1. cubic Er6 Mn23 (No. 225): DFT (r2SCAN) volume of the unit cell 2020 Å³, number of atoms in the cell 116
2. rhombohedral As1 Cs1 F6 (No. 148): r2SCAN+rVV10+SOC unit-cell volume (hexagonal axes) 385.8 Å³, number of atoms in the cell 24, volume per atom 16.08 Å³